Formula & Symmetry & Case & Theory & Result \\
\hline
Ni3Zn2Al2 & R-3m & - & r²SCAN & imaginary part of the dielectric constant due to interband transitions at 0.5 eV 32; imaginary part of the dielectric constant due to interband transitions at 0.75 eV 24; imaginary part of the dielectric constant due to interband transitions at 1 eV 34; imaginary part of the dielectric constant due to interband transitions at 1.25 eV 34; imaginary part of the dielectric constant due to interband transitions at 1.5 eV 26; imaginary part of the dielectric constant due to interband transitions at 2 eV 12 \\
Zn2HfO4 (zinc hafnium oxide) & C2/m, monoclinic & calculated at 300 K & r²SCAN & 50% thermal conductivity accumulation frequency 54 cm⁻¹; 90% thermal conductivity accumulation frequency 170 cm⁻¹ \\